According to DFT-LDA, YInGa2Al2N6 in Cm has a cell volume V (24 atoms) of 299.4 Å³.
At the r2SCAN+U level, Co2O(PO4) in Pnnm shows a unit-cell volume of 387.2 Å³ and a number of formula units Z of 4.
According to PET-OMat-S (machine-learned potential), PtPd2NiSi4 in Pm has a unit-cell volume of 115.5 Å³ and a number of formula units Z of 1.
According to r²SCAN, AgAlSe2O8 in C2/m has a cell volume (24 atoms) of 310.8 Å³ and a volume per atom of 12.95 Å³.
According to r²SCAN, Cu5O4F in P-1 has a cell volume of 247.6 Å³ and a number of atoms in the cell of 20.
According to GGA-PBEsol, TlPbI3 in Pm-3m has a unit cell volume of 234.2 Å³, a number of formula units Z of 1 and a volume per atom of 46.83 Å³.
At the HSE level, SrZrIrAl in F-43m shows a unit cell volume of 308.1 Å³, a number of formula units Z of 4 and a volume per atom of 19.26 Å³.
According to r²SCAN, Sr4Cu2S3 in P-3m1 has a unit cell volume of 232.7 Å³, a number of formula units Z of 1 and a volume per atom of 25.85 Å³.
At the r²SCAN level, Hf4PtZn in C2/m shows a unit cell volume of 231.5 Å³ and a number of atoms in the cell of 12.
According to r²SCAN, Ru2Cu4Si in I4/mmm has a volume of the unit cell of 1856 Å³ and a number of atoms in the cell of 154.
At the r2SCAN+D3(BJ) level, Al2AsP in P-4m2 shows a cell volume of 85.82 Å³ and a number of formula units Z of 1.
According to GGA-PBEsol, TiO2 in Fd-3m has a cell volume (24 atoms) of 579.8 Å³ and a volume per atom of 24.16 Å³.
According to GGA-PBEsol, Ru2Rh2Co in R3m has a unit-cell volume (hexagonal axes, 15 atoms) of 193.9 Å³.
At the r²SCAN level, LiCa7V8O16 in C2/m shows a conventional cell volume (64 atoms) of 714.2 Å³.
According to r²SCAN, FeInO3 in R3m has a volume of the conventional unit cell (hexagonal axes, 15 atoms) of 176.2 Å³.
At the EAM (force field) level, MgAl2 in Fmmm shows a unit cell volume of 216.9 Å³ and a number of formula units Z of 4.
At the PET-OMAD-S (machine-learned potential) level, Ta2Si in I4/mcm shows a unit cell volume of 189.8 Å³ and a number of formula units Z of 4.
At the HISS level, CaSn2S3 in I4/mmm shows a unit cell volume of 289.5 Å³ and a number of atoms in the cell of 12.
According to vdW-DF, Hf2S2SeTe in P3m1 has a unit-cell volume of 164.5 Å³ and a number of formula units Z of 1.
According to r²SCAN, TiVN2 in R-3m has a volume of the conventional unit cell (hexagonal axes) of 108.9 Å³ and a number of atoms in the cell of 12.
According to HSE, HfO(OH)Cl in P2_1/m has a conventional cell volume of 132.0 Å³ and a number of formula units Z of 2.
According to r2SCAN+rVV10, CuCoIn2Se5 in P-3 has a volume of the conventional unit cell (Z = 4) of 863.3 Å³.
According to r²SCAN, double perovskite Ba2CdWO6 in Fm-3m has a volume of the conventional unit cell of 584.9 Å³ and a number of atoms in the cell of 40.
According to PET-OMat-S (machine-learned potential), UHg2 in P6/mmm has a unit cell volume (3 atoms) of 70.24 Å³.
At the r²SCAN level, spinel CdAl2O4 shows a cell volume of 587.4 Å³ and a number of formula units Z of 8.
At the GGA-PBEsol level, In3Te2S2 in C2/m shows a cell volume V (14 atoms) of 361.8 Å³ and a volume per atom of 25.84 Å³.
According to GGA-PBE, CaSc3O5 in C2/m has a cell volume of 430.6 Å³ and a number of formula units Z of 4.
At the PET-OMAD-S (machine-learned potential) level, HfCoNi2Si4 in Pm shows a volume of the unit cell of 103.5 Å³ and a number of formula units Z of 1.
At the MACE-MPA-0 (machine-learned potential) level, AgCu2Sn in Cmcm shows a volume of the conventional unit cell (16 atoms) of 258.1 Å³.
According to r2SCAN+rVV10, PaS2 in P-3m1 has a volume of the conventional unit cell of 84.84 Å³, a number of atoms in the cell of 3 and a volume per atom of 28.28 Å³.
At the GGA-PBE level, Al2Ti in Fm-3m shows a cell volume V of 239.5 Å³, a number of formula units Z of 4 and a volume per atom of 19.96 Å³.
According to RPBE, NiTi martensite has a volume of the unit cell of 57.25 Å³ and a number of formula units Z of 2.